Computed values

r²SCAN predicts that orthorhombic indium titanate (In2TiO5) (Cmcm, No. 63) (at a temperature of 300 K) has a frequency at 50% cumulative lattice thermal conductivity for 100 nm grains of 79 cm^-1 and a frequency at 90% cumulative lattice thermal conductivity for 100 nm grains of 253 cm^-1.
r2SCAN+rVV10 predicts that monoclinic Ca5 Mg1 Se6 (C2/m, No. 12) (at a temperature of 300 K) has a frequency at 50% cumulative lattice thermal conductivity for 100 nm grains of 83 cm^-1 and a frequency at 90% cumulative lattice thermal conductivity for 100 nm grains of 140 cm^-1.
r²SCAN gives AgInCr4S8 thiospinel (at a temperature of 300 K) a frequency at 50% cumulative lattice thermal conductivity for 100 nm grains of 63 cm^-1 and a frequency at 90% cumulative lattice thermal conductivity for 100 nm grains of 196 cm^-1.
r²SCAN predicts that Nd2O2Se (P-3m1) (at 600 K) has a frequency at 50% cumulative lattice thermal conductivity for 100 nm grains of 85 cm^-1 and a frequency at 90% cumulative lattice thermal conductivity for 100 nm grains of 138 cm^-1.
r²SCAN gives monoclinic Al2 In1 N3 (Cc, No. 9) (at a temperature of 300 K) a frequency at 50% cumulative lattice thermal conductivity for 100 nm grains of 120 cm^-1 and a frequency at 90% cumulative lattice thermal conductivity for 100 nm grains of 363 cm^-1.
r²SCAN gives cubic Ca6 Ge1 O8 (Fm-3m, No. 225) (at a temperature of 300 K) a frequency at 50% cumulative lattice thermal conductivity for 100 nm grains of 104 cm^-1 and a frequency at 90% cumulative lattice thermal conductivity for 100 nm grains of 272 cm^-1.
r²SCAN predicts that okayamalite (Ca2SiB2O7) (at a temperature of 300 K) has a frequency at 50% cumulative lattice thermal conductivity for 100 nm grains of 124 cm^-1 and a frequency at 90% cumulative lattice thermal conductivity for 100 nm grains of 326 cm^-1.
r²SCAN predicts that tetragonal Ge1 In1 Nb1 O6 (P42nm, No. 102) (at a temperature of 600 K) has a frequency at 50% cumulative lattice thermal conductivity for 100 nm grains of 96 cm^-1 and a frequency at 90% cumulative lattice thermal conductivity for 100 nm grains of 252 cm^-1.
r²SCAN gives Sr10MgRu4O20 (I4/m) (at 600 K) a frequency at 50% cumulative lattice thermal conductivity for 100 nm grains of 67 cm^-1 and a frequency at 90% cumulative lattice thermal conductivity for 100 nm grains of 374 cm^-1.
r2SCAN+U gives trigonal Mn1 O6 Pt1 Te1 (P-31c, No. 163) (at a temperature of 600 K) a frequency at 50% cumulative lattice thermal conductivity for 100 nm grains of 88 cm^-1 and a frequency at 90% cumulative lattice thermal conductivity for 100 nm grains of 217 cm^-1.
r²SCAN predicts that orthorhombic F2 O3 Te1 Zn2 (Pnma, No. 62) (at a temperature of 300 K) has a frequency at 50% cumulative lattice thermal conductivity for 100 nm grains of 59 cm^-1 and a frequency at 90% cumulative lattice thermal conductivity for 100 nm grains of 216 cm^-1.
r²SCAN gives monoclinic Cu1 La4 O7 (C2/m, No. 12) (at a temperature of 600 K) a frequency at 50% cumulative lattice thermal conductivity for 100 nm grains of 64 cm^-1 and a frequency at 90% cumulative lattice thermal conductivity for 100 nm grains of 287 cm^-1.
r2SCAN+rVV10 predicts that Sr3B2Se6 (C2/c) (at 300 K) has a frequency at 50% cumulative lattice thermal conductivity for 100 nm grains of 43 cm^-1 and a frequency at 90% cumulative lattice thermal conductivity for 100 nm grains of 90 cm^-1.
r²SCAN gives V6C5 (P3112) (at 300 K) a frequency at 50% cumulative lattice thermal conductivity for 100 nm grains of 163 cm^-1 and a frequency at 90% cumulative lattice thermal conductivity for 100 nm grains of 224 cm^-1.
r²SCAN predicts that rhombohedral scandium orthoaluminate (ScAlO3) (R-3, No. 148) (at a temperature of 600 K) has a frequency at 50% cumulative lattice thermal conductivity for 100 nm grains of 139 cm^-1 and a frequency at 90% cumulative lattice thermal conductivity for 100 nm grains of 390 cm^-1.
r2SCAN+rVV10 predicts that ZnBeTe2 (Pmc21) (at 300 K) has a frequency at 50% cumulative lattice thermal conductivity for 100 nm grains of 66 cm^-1 and a frequency at 90% cumulative lattice thermal conductivity for 100 nm grains of 115 cm^-1.